Computed values

Within r²SCAN+D4, La2Cd3O2Br8 (P-3m1) is found to have a magnetic moment per formula unit of 0.00 μB.